| compound | method | remark | result |
|---|---|---|---|
| YF₃(101) on top of RbErO₂(101̄4) | r2SCAN+rVV10 | - | work per unit area to separate the interface into two free surfaces 0.849 J/m^2; shortest nearest-neighbour distance across the interface 2.10 Å; interface dipole Δ 2.03 eV |
| PbTi₃O₇(100) on top of LuNiSb(110) | r2SCAN+rVV10 | - | work per unit area to separate the interface into two free surfaces 1.35 J/m^2; shortest nearest-neighbour distance across the interface 2.07 Å; interface dipole Δ -0.71 eV |
| PbClF(001) on top of Te(101̄0) | r2SCAN+rVV10 | - | work per unit area to separate the interface into two free surfaces 0.220 J/m^2; shortest nearest-neighbour distance across the interface 3.38 Å; interface dipole Δ 0.120 eV |
| CaF₂(111) on top of Ag₂ZnSiS₄(010) | r2SCAN+rVV10 | - | work per unit area to separate the interface into two free surfaces 0.469 J/m^2; shortest nearest-neighbour distance across the interface 2.05 Å; interface dipole Δ -1.05 eV |
| Ni₃Sn₄(001) on top of TiN(100) | r2SCAN+rVV10 | - | work per unit area to separate the interface into two free surfaces 1.46 J/m^2; shortest nearest-neighbour distance across the interface 1.97 Å; contact potential difference Φ(Ni₃Sn₄) − Φ(TiN) 1.63 eV |
| TbHg(100) on top of Er₂O₂Se(011̄1) | r2SCAN+rVV10 | this method failed a lab check: work of separation | work per unit area to separate the interface into two free surfaces 1.68 J/m^2 |
| Sr₂ZnN₂(110) on top of Ge(111), coincidence cell 3 | r2SCAN+rVV10 | - | work per unit area to separate the interface into two free surfaces 1.49 J/m^2; shortest nearest-neighbour distance across the interface 1.95 Å; interface dipole Δ -2.21 eV |
| CuInSe₂(101) on top of AlN(112̄0) | r2SCAN+rVV10 | - | work per unit area to separate the interface into two free surfaces 1.03 J/m^2; shortest nearest-neighbour distance across the interface 1.88 Å; interface dipole Δ 0.656 eV |
| BaAgSb(0001) on top of GaAs(111)B | r2SCAN+rVV10 | - | work per unit area to separate the interface into two free surfaces 1.25 J/m^2; shortest nearest-neighbour distance across the interface 2.61 Å; interface dipole Δ -3.11 eV |
| bilayer GeAs2 | r2SCAN+rVV10 | - | energy per unit area required to separate the layers 0.325 J/m^2; interlayer sliding stiffness 20.5 GPa/nm; vdW gap between facing atomic planes 1.35 Å |
| LaNi₂(100) on top of AlN(112̄0) | r2SCAN+rVV10 | this method failed a lab check: work of separation | work per unit area to separate the interface into two free surfaces 2.30 J/m^2 |
| Nb(110) on top of HfSiO₄(110) | r2SCAN+rVV10 | this method failed a lab check: work of separation | work per unit area to separate the interface into two free surfaces 1.71 J/m^2 |
| MnAl(101) on top of Al₄CO₄(010) | r2SCAN+rVV10 | this method failed a lab check: work of separation | work per unit area to separate the interface into two free surfaces 1.13 J/m^2 |
| ZnCO₃(101̄4) on top of GaBO₃(101̄4) | r2SCAN+rVV10 | - | work per unit area to separate the interface into two free surfaces 1.63 J/m^2; shortest nearest-neighbour distance across the interface 2.06 Å; interface dipole Δ -0.574 eV |
| film of Au(001) on KBr(001) | r2SCAN+rVV10 | this method failed a lab check: a work of adhesion's change between two substrates | reversible work per unit area to separate the interface into two free surfaces 0.450 J/m^2; min(W_sep, 2γ_metal) 0.447 J/m^2; angle of contact 133 degrees |
| YSi(001) on top of Ag₂BaGeS₄(100) | r2SCAN+rVV10 | this method failed a lab check: work of separation | work per unit area to separate the interface into two free surfaces 1.12 J/m^2 |